cubic Au5Pb intermetallic [F-43m, no. 216]
functional: r2SCAN+rVV10
cell volume V (24 atoms): 475.9 Å³